When Ag₃TaS₄ (P4̄3m) is calculated with r2SCAN+rVV10, the gap slope with pressure is 41.2 meV/GPa, the calculated gap slope with log volume is -1.07 eV, the calculated least direct gap slope with log volume is 0.73 eV and the hydrostatic bulk modulus is 26.0 GPa.

When Co2Au10InSn3 (Cm) (no spin) is calculated with DFT (PBEsol), the lattice constant a is 10.91 Å, the lattice constant b is 8.873 Å, the lattice constant c is 7.819 Å, the density is 15.11 g/cm³ and the mean distance to the nearest neighbour is 2.710 Å.

We ran r2SCAN+SOC on Mg2HgZn2Se5 (I-4m2) and found that its undoped conductivity over relaxation time (900 K) is 0.0012 ×10¹⁸ per Ω m s.

When HfPd₂ (I4/mmm) is calculated with r2SCAN meta-GGA (remark: metallic, and in good metals electrons carry most of the heat), the bulk over shear modulus is 3.96, the longitudinal sound speed is 4.22 km/s, the transverse sound speed is 1.83 km/s, the mean sound speed is 2.07 km/s, the Debye temperature is 241 K and the minimum lattice thermal conductivity is 0.67 W/(m K).

We ran r2SCAN meta-GGA on LaYPdGa (Amm2) and found that its states at the Fermi level is 0.67 per eV per atom.

We ran r2SCAN with HSE06 band edges on a vacant magnesium site (Va_Mg) in ordered Mg₀.₂₅Cd₀.₇₅O (Pmmm) (growth conditions most conducive to defect formation) (remark: further charges may be stable) and found that its formation energy with Fermi level at valence band top (charge +2) is 2.85 eV, its formation energy with Fermi level at valence band top (charge 0) is 3.09 eV and its formation energy with Fermi level at valence band top (charge -2) is 3.18 eV.

We ran HSE06 hybrid DFT on BiPdSbO6 (P-31c) and found that its calculated band gap is 2.23 eV.

When a lutetium interstitial (Luᵢ) in Lu₂Ti₄O₁₁ (C2/c) (growth conditions most conducive to defect formation) is calculated with r2SCAN with HSE06 band edges (remark: further charges may be stable), the formation energy with Fermi level at valence band top (charge +3) is -8.60 eV and the formation energy with Fermi level at valence band top (charge +2) is -4.92 eV.

We ran r2SCAN meta-GGA on InGaAl2S6 (C2/c) and found that its bulk over shear modulus is 1.77, its longitudinal sound speed is 3.91 km/s, its transverse sound speed is 2.22 km/s, its mean sound speed is 2.47 km/s, its Debye temperature is 258 K and its minimum lattice thermal conductivity is 0.57 W/(m K).

We ran r2SCAN with HSE06 band edges on V on Zn's site in brannerite-type ZnV2O6 (C2/m) and found that its emission width at 300 K (hole capture at charge +1) is 0.51 eV.

We ran r2SCAN meta-GGA on NbRu6In5 (Cmmm) and found that its mean interband ε2 from 800 to 2500 nm is 19.

When Sc4HfRu5 (P4/mmm) is calculated with r2SCAN meta-GGA, the unscreened plasma energy of free electrons is 6.65 eV, the least unscreened plasma energy over polarisations is 6.26 eV, the lowest plasmon is 11.52 eV, the sunlight absorbed by an opaque piece is 42 %, the daylight through a 10 nm film is 31 % and the width of hyperbolic range is 0.00 eV.

We ran r2SCAN+U on CrSnO(BO₃) (Pnma) and found that its field gradient Vzz (Cr) is -4.49 ×10²¹ V/m², its field gradient's asymmetry (Cr) is 0.57, its quadrupole coupling size (Cr) is 16.3 MHz, its highest NQR line (Cr) is 8.58 MHz, its field gradient Vzz (Sn) is -18.3 ×10²¹ V/m² and its field gradient's asymmetry (Sn) is 0.33.

We ran r2SCAN+rVV10 on C₉H₁₆O (P3₁) and found that its formation energy is -0.18 eV/atom.

We ran HSE06 hybrid DFT on a europium atom occupying a tantalum site (Eu_Ta) in non-crystalline O₀.₇₁₄₃Ta₀.₂₈₅₇ (remark: this method failed its lab check; a learned potential made the glass) and found that its standard deviation over sites of the transition level above valence band (0/-1) is 0.39 eV, its standard deviation over sites of the transition level above valence band (-1/-2) is 0.50 eV, its standard deviation over sites of the transition level above valence band (-2/-3) is 0.26 eV and its standard deviation over sites of the transition level above valence band (0/-2) is 0.37 eV.

When TiSiC2 (R3m) (+1% biaxial strain in the (0001) plane) is calculated with rev-vdW-DF2, the volume is 11.9 Å³/atom.

When SrFeOSe (Cmc2₁) is calculated with r2SCAN meta-GGA, the largest spin moment within a sphere is 3.04 μB, the mean spin splitting in the top 1 eV of filled states is 0.005 eV, the mean spin splitting in the bottom 1 eV of empty states is 0.019 eV and the best other order less best altermagnet is 1.4 meV per magnetic atom.

When Y₈CAs₄S₃ (R3̄m) is calculated with r2SCAN meta-GGA, the mean interband ε2 from 800 to 2500 nm is 3.7.

We ran rVV10 on a sheet of PdCuBr6 (C2/m) (2 layers) and found that its cleavage energy is 0.36 J/m2.

When Ta₂W₃Ti₂ (R3̄m) (using the Ta₂W₃Mo₂ cell parameters) is calculated with r2SCAN meta-GGA, the density of states within about 0.2 eV of the Fermi level is 1.159 states/eV per atom, the shear modulus (Hill average) is 67.49 GPa, the Young's modulus (Hill average) is 184.0 GPa, the elastic constant C11 is 322.8 GPa, the elastic constant C12 is 171.3 GPa and the elastic constant C13 is 181.8 GPa.

We ran r2SCAN meta-GGA on KTiON (P4/nmm) and found that its shear modulus is 35 GPa and its Young's modulus is 92 GPa.

When Chevrel-phase MgMo₃Se₄ (P1̄) is calculated with r2SCAN meta-GGA, the mean Bader basin volume (Mg) is 6.2 Å³, the mean Bader basin volume (Mo) is 14.3 Å³ and the mean Bader basin volume (Se) is 29.5 Å³.

When Cs₂CaZn₂S₄ (C2/m) is calculated with HSE06 hybrid DFT, the calculated band gap is 3.71 eV.

When AgInTeSe (Cc) is calculated with r2SCAN+rVV10 and r2SCAN, the strongest infrared line is 204 cm-1, the strongest infrared line's intensity is 126 km/mol, the total infrared intensity is 539 km/mol and the highest polar longitudinal frequency is 220 cm-1.

When the 99Ru Mössbauer resonance in MgRu₄Sn₆ (I4̄2m) is calculated with r2SCAN meta-GGA, the isomer shift against Ru metal (Ru) is -0.51 mm/s, the quadrupole coupling (Ru) is 0.62 mm/s, the field gradient Vzz (Ru) is 8.04 ×10²¹ V/m² and the field gradient's asymmetry (Ru) is 0.64.

When Bi₃WO₇ (C2) is calculated with Meep, on r2SCAN+U with the gap of HSE06, the wire-grid extinction ratio at 365 nm is 7.6 dB and the wire-grid transmittance at 365 nm is 84 %.

We ran DFT (PBEsol) on PdNi₆Cu₃Sn₂ (P3̄m1) and found that its formation energy is -0.10 eV/atom.

When Ag₃SbCl₂F₆ (C2/m) is calculated with r2SCAN meta-GGA, the r2SCAN gap without the coupling is 1.90 eV.

When PrAu₃Al₇ (R3̄c) is calculated with r2SCAN meta-GGA, the elastic constant (C11) is 184 GPa, the elastic constant (C12) is 72.8 GPa, the elastic constant (C13) is 58.0 GPa, the elastic constant (C33) is 247 GPa, the elastic constant (C44) is 83.2 GPa and the elastic constant (C14) is -1.7 GPa.

When BaNiRuP₂ (I4̄m2) is calculated with r2SCAN+SOC, the spin magnetisation is 0.07 T.

We ran r2SCAN meta-GGA on Zr₂Rh₃Ge (P6₃/mmc) and found that its reflectance (450 nm) is 56 %, its reflectance (550 nm) is 61 %, its reflectance (633 nm) is 63 % and its reflectance (650 nm) is 64 %.

We ran r2SCAN+rVV10 on tetragonal AgGaS₂(101) with a cubic Fe(100) overlayer (remark: this method failed a lab check: work of separation) and found that its work of separation is 2.11 J/m².